DFT results

ordered Ga0.5Al0.5Sb (space group I-42d, #122) | r2SCAN+rVV10 | aa component of the lattice thermal conductivity tensor at 300 K (BTE with r2SCAN force constants) 42.77 W/m·K | lattice contribution to the thermal conductivity along b at 300 K (Boltzmann transport, r2SCAN meta-GGA) 42.77 W/m·K | κL along c at 300 K (r2SCAN-BTE) 39.72 W/m·K | Λ50 at 300 K (phonon BTE, r2SCAN) 1268.4 nm | Tr(κL)/3 of the isotopically pure material at 300 K (BTE, r2SCAN functional) 42.64 W/m·K | four-phonon scattering fraction for heat-carrying modes at 300 K from the Boltzmann transport equation with r2SCAN 19.3 %
Ca2FeSbO6 (space group P2_1/m, #11) | r²SCAN (remark: without scattering by spins) | aa component of the lattice thermal conductivity tensor at 300 K (BTE with r2SCAN force constants) 4.43 W/m·K | lattice contribution to the thermal conductivity along b at 300 K (Boltzmann transport, r2SCAN meta-GGA) 5.71 W/m·K | κL along c at 300 K (r2SCAN-BTE) 4.25 W/m·K | Tr(κL)/3 of the isotopically pure material at 300 K (BTE, r2SCAN functional) 4.81 W/m·K | max. principal κL (300 K, BTE, r2SCAN) 5.71 W/m·K
ZnAl2O4 spinel (space group Fd-3m) | r²SCAN | aa component of the lattice thermal conductivity tensor at 300 K (BTE with r2SCAN force constants) 29.16 W/m·K | lattice contribution to the thermal conductivity along b at 300 K (Boltzmann transport, r2SCAN meta-GGA) 29.16 W/m·K | κL along c at 300 K (r2SCAN-BTE) 29.16 W/m·K | Λ50 at 300 K (phonon BTE, r2SCAN) 109.0 nm | Tr(κL)/3 of the isotopically pure material at 300 K (BTE, r2SCAN functional) 30.00 W/m·K | four-phonon scattering fraction for heat-carrying modes at 300 K from the Boltzmann transport equation with r2SCAN 3.0 % [experiment: thermal conductivity 27.3 W/(m K) (ceramic, 97.0% dense, xenon flash)]
hexagonal GaN | r²SCAN | aa component of the lattice thermal conductivity tensor at 300 K (BTE with r2SCAN force constants) 229.87 W/m·K | lattice contribution to the thermal conductivity along b at 300 K (Boltzmann transport, r2SCAN meta-GGA) 229.87 W/m·K | κL along c at 300 K (r2SCAN-BTE) 231.69 W/m·K | Λ50 at 300 K (phonon BTE, r2SCAN) 356.3 nm | Tr(κL)/3 of the isotopically pure material at 300 K (BTE, r2SCAN functional) 315.29 W/m·K | four-phonon scattering fraction for heat-carrying modes at 300 K from the Boltzmann transport equation with r2SCAN 5.7 % [experiment: thermal conductivity 2 W/(cm K) (single crystal, 1e+18 carriers per cm³, in the basal plane, 298 K, n-type, laser flash), thermal conductivity 200 W/(m K) (along c)]
CaZrN2 (space group R-3m, #166) | r²SCAN | aa component of the lattice thermal conductivity tensor at 300 K (BTE with r2SCAN force constants) 14.68 W/m·K | lattice contribution to the thermal conductivity along b at 300 K (Boltzmann transport, r2SCAN meta-GGA) 14.68 W/m·K | κL along c at 300 K (r2SCAN-BTE) 8.62 W/m·K | Λ50 at 300 K (phonon BTE, r2SCAN) 20.9 nm | Tr(κL)/3 of the isotopically pure material at 300 K (BTE, r2SCAN functional) 12.98 W/m·K | four-phonon scattering fraction for heat-carrying modes at 300 K from the Boltzmann transport equation with r2SCAN 8.4 %
BaCa3SiN4 (space group I4_1/a, #88) | r²SCAN | aa component of the lattice thermal conductivity tensor at 300 K (BTE with r2SCAN force constants) 0.97 W/m·K | lattice contribution to the thermal conductivity along b at 300 K (Boltzmann transport, r2SCAN meta-GGA) 0.97 W/m·K | κL along c at 300 K (r2SCAN-BTE) 1.00 W/m·K | Λ50 at 300 K (phonon BTE, r2SCAN) 1.7 nm | Tr(κL)/3 of the isotopically pure material at 300 K (BTE, r2SCAN functional) 0.98 W/m·K | four-phonon scattering fraction for heat-carrying modes at 300 K from the Boltzmann transport equation with r2SCAN 17.4 %
wurtzite-derived Zn3MoN4 | r²SCAN | aa component of the lattice thermal conductivity tensor at 300 K (BTE with r2SCAN force constants) 30.34 W/m·K | lattice contribution to the thermal conductivity along b at 300 K (Boltzmann transport, r2SCAN meta-GGA) 28.97 W/m·K | κL along c at 300 K (r2SCAN-BTE) 35.15 W/m·K | Λ50 at 300 K (phonon BTE, r2SCAN) 220.6 nm | Tr(κL)/3 of the isotopically pure material at 300 K (BTE, r2SCAN functional) 33.86 W/m·K | four-phonon scattering fraction for heat-carrying modes at 300 K from the Boltzmann transport equation with r2SCAN 6.6 %